Calculated properties

According to DFT (r2SCAN), La$_{4}$Rh$_{3}$Ga$_{16}$ [P4/mmm, tetragonal] has an Im ε$_{inter}$ at ħω = 3 eV of 15 and an Im ε$_{inter}$ at ħω = 5 eV of 9.2.
According to DFT (r2SCAN), Ce$_{2}$Rh$_{6}$P [Fm-3m, cubic] has an Im ε$_{inter}$ at ħω = 3 eV of 21 and an Im ε$_{inter}$ at ħω = 5 eV of 13.
At the DFT (r2SCAN) level, MnCoGa$_{2}$ [I4/mmm, tetragonal] shows an Im ε$_{inter}$ at ħω = 0.5 eV of 15, an Im ε$_{inter}$ at ħω = 0.75 eV of 20, an Im ε$_{inter}$ at ħω = 1 eV of 37, an Im ε$_{inter}$ at ħω = 1.25 eV of 40, an Im ε$_{inter}$ at ħω = 1.5 eV of 41 and an Im ε$_{inter}$ at ħω = 2 eV of 24.
According to r2SCAN+rVV10, Cs$_{2}$Lu$_{2}$Sb$_{2}$S [I4/mmm, tetragonal] has an Im ε$_{inter}$ at ħω = 0.5 eV of 1.1, an Im ε$_{inter}$ at ħω = 0.75 eV of 2.6, an Im ε$_{inter}$ at ħω = 1 eV of 2.8, an Im ε$_{inter}$ at ħω = 1.25 eV of 2.8, an Im ε$_{inter}$ at ħω = 1.5 eV of 3.5 and an Im ε$_{inter}$ at ħω = 2 eV of 6.1.
According to DFT (r2SCAN), La2Pd5Au12 [R-3m] has an Im ε$_{inter}$ at ħω = 0.5 eV of 59, an Im ε$_{inter}$ at ħω = 0.75 eV of 36, an Im ε$_{inter}$ at ħω = 1 eV of 29, an Im ε$_{inter}$ at ħω = 1.25 eV of 25, an Im ε$_{inter}$ at ħω = 1.5 eV of 25 and an Im ε$_{inter}$ at ħω = 2 eV of 19.
At the r2SCAN+rVV10 level, BaNiSb2 [Cmcm] shows an Im ε$_{inter}$ at ħω = 0.5 eV of 48, an Im ε$_{inter}$ at ħω = 0.75 eV of 34, an Im ε$_{inter}$ at ħω = 1 eV of 25, an Im ε$_{inter}$ at ħω = 1.25 eV of 23, an Im ε$_{inter}$ at ħω = 1.5 eV of 19 and an Im ε$_{inter}$ at ħω = 2 eV of 12.
At the r2SCAN+rVV10 level, PtSe [R-3m] shows an Im ε$_{inter}$ at ħω = 3 eV of 8.1 and an Im ε$_{inter}$ at ħω = 5 eV of 7.8.
According to DFT (r2SCAN), NiIrCuGa [Pmmm, orthorhombic] has an Im ε$_{inter}$ at ħω = 0.5 eV of 99, an Im ε$_{inter}$ at ħω = 0.75 eV of 47, an Im ε$_{inter}$ at ħω = 1 eV of 32, an Im ε$_{inter}$ at ħω = 1.25 eV of 23, an Im ε$_{inter}$ at ħω = 1.5 eV of 23 and an Im ε$_{inter}$ at ħω = 2 eV of 18.
According to DFT (r2SCAN), hexagonal Zn₃Cu₂Ce [P6/mmm, #191] has an Im ε$_{inter}$ at ħω = 0.5 eV of 81, an Im ε$_{inter}$ at ħω = 0.75 eV of 58, an Im ε$_{inter}$ at ħω = 1 eV of 40, an Im ε$_{inter}$ at ħω = 1.25 eV of 31, an Im ε$_{inter}$ at ħω = 1.5 eV of 23 and an Im ε$_{inter}$ at ħω = 2 eV of 15.
According to DFT (r2SCAN), B2 LuCd has an Im ε$_{inter}$ at ħω = 0.5 eV of 2.1, an Im ε$_{inter}$ at ħω = 0.75 eV of 1.7, an Im ε$_{inter}$ at ħω = 1 eV of 12, an Im ε$_{inter}$ at ħω = 1.25 eV of 23, an Im ε$_{inter}$ at ħω = 1.5 eV of 23 and an Im ε$_{inter}$ at ħω = 2 eV of 17.
According to DFT (r2SCAN), CuAu$_{4}$Ge [C2/m, monoclinic] has an Im ε$_{inter}$ at ħω = 3 eV of 9.8 and an Im ε$_{inter}$ at ħω = 5 eV of 5.6.
At the DFT (r2SCAN) level, Ba4Sc3UO12 [Im-3m] shows an Im ε$_{inter}$ at ħω = 3 eV of 1.3 and an Im ε$_{inter}$ at ħω = 5 eV of 1.2.
At the DFT (r2SCAN) level, TiV$_{2}$C [Cmcm, orthorhombic] shows an Im ε$_{inter}$ at ħω = 3 eV of 20 and an Im ε$_{inter}$ at ħω = 5 eV of 11.
At the DFT (r2SCAN) level, Y$_{4}$Ru$_{2}$Pd [R-3m, rhombohedral] shows an Im ε$_{inter}$ at ħω = 0.5 eV of 54, an Im ε$_{inter}$ at ħω = 0.75 eV of 51, an Im ε$_{inter}$ at ħω = 1 eV of 35, an Im ε$_{inter}$ at ħω = 1.25 eV of 30, an Im ε$_{inter}$ at ħω = 1.5 eV of 33 and an Im ε$_{inter}$ at ħω = 2 eV of 18.
At the DFT (r2SCAN) level, Mg$_{3}$PtGa$_{3}$Si$_{2}$ [P-62m, hexagonal] shows an Im ε$_{inter}$ at ħω = 3 eV of 31 and an Im ε$_{inter}$ at ħω = 5 eV of 7.1.
According to DFT (r2SCAN), Mg$_{15}$Cu [P-6m2, hexagonal] has an Im ε$_{inter}$ at ħω = 0.5 eV of 29, an Im ε$_{inter}$ at ħω = 0.75 eV of 66, an Im ε$_{inter}$ at ħω = 1 eV of 141, an Im ε$_{inter}$ at ħω = 1.25 eV of 63, an Im ε$_{inter}$ at ħω = 1.5 eV of 29 and an Im ε$_{inter}$ at ħω = 2 eV of 9.0.
According to DFT (r2SCAN), Cu5Ga [P-62m] has an Im ε$_{inter}$ at ħω = 3 eV of 6.8 and an Im ε$_{inter}$ at ħω = 5 eV of 6.7.
According to DFT (r2SCAN), Mo3Al2GeSi3 [C2] has an Im ε$_{inter}$ at ħω = 0.5 eV of 26, an Im ε$_{inter}$ at ħω = 0.75 eV of 11, an Im ε$_{inter}$ at ħω = 1 eV of 6.8, an Im ε$_{inter}$ at ħω = 1.25 eV of 7.5, an Im ε$_{inter}$ at ħω = 1.5 eV of 12 and an Im ε$_{inter}$ at ħω = 2 eV of 17.
According to r2SCAN+rVV10, Y6GaTe5 [C2/m] has an Im ε$_{inter}$ at ħω = 0.5 eV of 14, an Im ε$_{inter}$ at ħω = 0.75 eV of 7.5, an Im ε$_{inter}$ at ħω = 1 eV of 4.0, an Im ε$_{inter}$ at ħω = 1.25 eV of 4.5, an Im ε$_{inter}$ at ħω = 1.5 eV of 8.1 and an Im ε$_{inter}$ at ħω = 2 eV of 7.0.
At the DFT (r2SCAN) level, Sc6RhCu5 [Cmmm] shows an Im ε$_{inter}$ at ħω = 3 eV of 8.2 and an Im ε$_{inter}$ at ħω = 5 eV of 9.4.
At the DFT (r2SCAN) level, CaSc$_{5}$Pt$_{6}$ [Cmmm, orthorhombic] shows an Im ε$_{inter}$ at ħω = 0.5 eV of 43, an Im ε$_{inter}$ at ħω = 0.75 eV of 13, an Im ε$_{inter}$ at ħω = 1 eV of 14, an Im ε$_{inter}$ at ħω = 1.25 eV of 18, an Im ε$_{inter}$ at ħω = 1.5 eV of 9.2 and an Im ε$_{inter}$ at ħω = 2 eV of 8.2.
At the DFT (r2SCAN) level, Sc$_{2}$Ir$_{3}$Si$_{5}$ [Ibam, orthorhombic] shows an Im ε$_{inter}$ at ħω = 0.5 eV of 72, an Im ε$_{inter}$ at ħω = 0.75 eV of 38, an Im ε$_{inter}$ at ħω = 1 eV of 24, an Im ε$_{inter}$ at ħω = 1.25 eV of 18, an Im ε$_{inter}$ at ħω = 1.5 eV of 16 and an Im ε$_{inter}$ at ħω = 2 eV of 15.
According to DFT (r2SCAN), TiNb$_{4}$Ir$_{5}$ [P4/mmm, tetragonal] has an Im ε$_{inter}$ at ħω = 3 eV of 26 and an Im ε$_{inter}$ at ħω = 5 eV of 14.
According to DFT (r2SCAN), Ti$_{3}$Ni$_{4}$Al$_{2}$ [P-3m1, trigonal] has an Im ε$_{inter}$ at ħω = 3 eV of 20 and an Im ε$_{inter}$ at ħω = 5 eV of 8.2.
At the DFT (r2SCAN) level, Ba3Ag2Ga2 [C2/m] shows an Im ε$_{inter}$ at ħω = 0.5 eV of 32, an Im ε$_{inter}$ at ħω = 0.75 eV of 19, an Im ε$_{inter}$ at ħω = 1 eV of 25, an Im ε$_{inter}$ at ħω = 1.25 eV of 22, an Im ε$_{inter}$ at ħω = 1.5 eV of 16 and an Im ε$_{inter}$ at ħω = 2 eV of 12.
According to DFT (r2SCAN), L12 TmIn$_{3}$ has an Im ε$_{inter}$ at ħω = 0.5 eV of 69, an Im ε$_{inter}$ at ħω = 0.75 eV of 26, an Im ε$_{inter}$ at ħω = 1 eV of 37, an Im ε$_{inter}$ at ħω = 1.25 eV of 42, an Im ε$_{inter}$ at ħω = 1.5 eV of 38 and an Im ε$_{inter}$ at ħω = 2 eV of 31.
According to DFT (r2SCAN), PdInSb [F-43m, cubic] has an Im ε$_{inter}$ at ħω = 0.5 eV of 15, an Im ε$_{inter}$ at ħω = 0.75 eV of 25, an Im ε$_{inter}$ at ħω = 1 eV of 18, an Im ε$_{inter}$ at ħω = 1.25 eV of 15, an Im ε$_{inter}$ at ħω = 1.5 eV of 14 and an Im ε$_{inter}$ at ħω = 2 eV of 27.
At the DFT (r2SCAN) level, LaNi$_{5}$Zn$_{7}$ [Imm2, orthorhombic] shows an Im ε$_{inter}$ at ħω = 0.5 eV of 115, an Im ε$_{inter}$ at ħω = 0.75 eV of 62, an Im ε$_{inter}$ at ħω = 1 eV of 43, an Im ε$_{inter}$ at ħω = 1.25 eV of 29, an Im ε$_{inter}$ at ħω = 1.5 eV of 23 and an Im ε$_{inter}$ at ħω = 2 eV of 20.
According to DFT (r2SCAN), ordered ScSe$_{0.5}$S$_{0.5}$ [R-3m, rhombohedral] has an Im ε$_{inter}$ at ħω = 3 eV of 1.7 and an Im ε$_{inter}$ at ħω = 5 eV of 7.2.
According to DFT (r2SCAN), Ba2MgPt2 [Immm] has an Im ε$_{inter}$ at ħω = 0.5 eV of 29, an Im ε$_{inter}$ at ħω = 0.75 eV of 27, an Im ε$_{inter}$ at ħω = 1 eV of 20, an Im ε$_{inter}$ at ħω = 1.25 eV of 18, an Im ε$_{inter}$ at ħω = 1.5 eV of 15 and an Im ε$_{inter}$ at ħω = 2 eV of 9.9.
At the DFT (r2SCAN) level, Sr3Pd2 [P4/mbm] shows an Im ε$_{inter}$ at ħω = 0.5 eV of 51, an Im ε$_{inter}$ at ħω = 0.75 eV of 33, an Im ε$_{inter}$ at ħω = 1 eV of 26, an Im ε$_{inter}$ at ħω = 1.25 eV of 30, an Im ε$_{inter}$ at ħω = 1.5 eV of 18 and an Im ε$_{inter}$ at ħω = 2 eV of 12.
According to DFT (r2SCAN), Y5Pt3 [P63/mcm] has an Im ε$_{inter}$ at ħω = 3 eV of 6.7 and an Im ε$_{inter}$ at ħω = 5 eV of 8.0.